According to r²SCAN+rVV10, K3Sc3USe8 in R-3m has a NV (300 K) of 2.7e+19 per cm³, a separation of the two highest valence bands in the VBM spin channel of 0.42 eV and an energy distance to the opposite-spin VBM of 1.08 eV.